First-principles data

1. NaHf2VF11 [C2/m, monoclinic]: a test of r²SCAN+U's magnetic order (no splitting calculated) mean altermagnetic splitting in HSE06 0.000 eV
2. CsMn4As3 [P4/mmm, tetragonal]: a test of r²SCAN+rVV10's magnetic order (no splitting calculated) mean altermagnetic splitting in HSE06 0.000 eV
3. Ni2F5 [C2/c, monoclinic]: a test of r²SCAN+U's magnetic order (no splitting calculated) mean altermagnetic splitting in HSE06 0.000 eV
4. K11LiMn4O16 [I-42m, tetragonal]: a study of an altermagnet's splitting in HSE06 (with r²SCAN+U's k-mesh correction) (remark: from a coarse k-mesh) mean altermagnetic splitting in HSE06 0.006 eV
5. Sr2VMoO6 [P21/c, monoclinic]: a study of an altermagnet's splitting in HSE06 (with r²SCAN+U's k-mesh correction) (remark: from a coarse k-mesh) mean altermagnetic splitting in HSE06 0.139 eV
6. CsNb6I11 [P6322]: a study of an altermagnet's splitting in HSE06 (with r²SCAN+rVV10's k-mesh correction) (remark: from a coarse k-mesh) mean altermagnetic splitting in HSE06 0.007 eV
7. VF2 [P21212, orthorhombic]: a test of r²SCAN+U+rVV10's magnetic order (no splitting calculated) mean altermagnetic splitting in HSE06 0.000 eV
8. Na2Co(SeO4)2·2H2O [P-1, triclinic]: a test of r²SCAN+U's magnetic order (no splitting calculated) mean altermagnetic splitting in HSE06 0.000 eV
9. Rb3FeO3 [C2/m, monoclinic]: a test of r²SCAN's magnetic order (no splitting calculated) mean altermagnetic splitting in HSE06 0.000 eV
10. CsMnF4 [P4/n, tetragonal]: a test of r²SCAN+rVV10's magnetic order (no splitting calculated) mean altermagnetic splitting in HSE06 0.000 eV
11. Tl3CuMn2S4 [Cm, monoclinic]: a study of an altermagnet's splitting in HSE06 (with r²SCAN's k-mesh correction) (remark: from a coarse k-mesh) mean altermagnetic splitting in HSE06 0.060 eV
12. Fe2SbF3 [C2]: a test of r²SCAN+U's magnetic order (no splitting calculated) mean altermagnetic splitting in HSE06 0.000 eV
13. CoBrF [I212121]: a study of an altermagnet's splitting in HSE06 (with r²SCAN+U's k-mesh correction) (remark: from a coarse k-mesh) mean altermagnetic splitting in HSE06 0.063 eV
14. Ni2(BO3)(NO3) [R32]: a test of r²SCAN+U's magnetic order (no splitting calculated) mean altermagnetic splitting in HSE06 0.000 eV
15. FeVO4 [C2221, orthorhombic]: a test of r²SCAN+U's magnetic order (no splitting calculated) mean altermagnetic splitting in HSE06 0.000 eV
16. Pd2F5 [C2]: a study of an altermagnet's splitting in HSE06 (with r²SCAN's k-mesh correction) mean altermagnetic splitting in HSE06 0.032 eV
17. KMoF3 [I4/mcm, tetragonal]: a test of r²SCAN's magnetic order (no splitting calculated) mean altermagnetic splitting in HSE06 0.000 eV
18. NiFe2O2F4 [P42/mnm, tetragonal]: a study of an altermagnet's splitting in HSE06 (with r²SCAN+U's k-mesh correction) mean altermagnetic splitting in HSE06 0.112 eV
19. Ca3Cu2O4Cl2 [I4/mmm, tetragonal]: a test of r²SCAN's magnetic order (no splitting calculated) mean altermagnetic splitting in HSE06 0.000 eV
20. RbCu2TaO5 [P4/mmm]: a study of an altermagnet's splitting in HSE06 (with r²SCAN+rVV10's k-mesh correction) mean altermagnetic splitting in HSE06 0.023 eV
21. RbTc2O3F3 [Fdd2, orthorhombic]: a study of an altermagnet's splitting in HSE06 (with r²SCAN+rVV10's k-mesh correction) (remark: from a coarse k-mesh) mean altermagnetic splitting in HSE06 0.013 eV
22. Mg3Ni2O6 [C2]: a study of an altermagnet's splitting in HSE06 (with r²SCAN's k-mesh correction) (remark: from a coarse k-mesh) mean altermagnetic splitting in HSE06 0.061 eV
23. spinel Co2GeO4: a test of r²SCAN+U's magnetic order (no splitting calculated) mean altermagnetic splitting in HSE06 0.000 eV
24. CrVO4-type VPO4: a test of r²SCAN+U's magnetic order (no splitting calculated) mean altermagnetic splitting in HSE06 0.000 eV
25. MnFeF6 [P-3]: a test of r²SCAN+U's magnetic order (no splitting calculated) mean altermagnetic splitting in HSE06 0.000 eV
26. Cu2O(SO4) [Fddd, orthorhombic]: a study of an altermagnet's splitting in HSE06 (with r²SCAN's k-mesh correction) (remark: from a coarse k-mesh) mean altermagnetic splitting in HSE06 0.082 eV
27. LiCoCrF6 [P42nm, tetragonal]: a study of an altermagnet's splitting in HSE06 (with r²SCAN+U's k-mesh correction) mean altermagnetic splitting in HSE06 0.011 eV
28. Mn4FeCl10 [Pnnm, orthorhombic]: a study of an altermagnet's splitting in HSE06 (with r²SCAN's k-mesh correction) (remark: from a coarse k-mesh) mean altermagnetic splitting in HSE06 0.082 eV
29. CdMn4Se5 [I-4]: a study of an altermagnet's splitting in HSE06 (with r²SCAN+rVV10's k-mesh correction) (remark: from a coarse k-mesh) mean altermagnetic splitting in HSE06 0.050 eV
30. Cu(OH)F [P212121]: a test of r²SCAN's magnetic order (no splitting calculated) mean altermagnetic splitting in HSE06 0.000 eV
31. NaSrCo2F7 [Imma, orthorhombic]: a study of an altermagnet's splitting in HSE06 (with r²SCAN's k-mesh correction) (remark: from a coarse k-mesh) mean altermagnetic splitting in HSE06 0.010 eV
32. LiOsO2(OH)2 [Fdd2]: a study of an altermagnet's splitting in HSE06 (with r²SCAN's k-mesh correction) mean altermagnetic splitting in HSE06 0.082 eV